DFT results

crystal & space group & theory & unit cell volume (hexagonal axes) [Å³] & number of formula units Z \\
\hline
rhombohedral Mg$_2$Zn$_3$Se$_5$ & R3m, No. 160 & MACE-MPA-0 (machine-learned potential) & 754.6 & 3 \\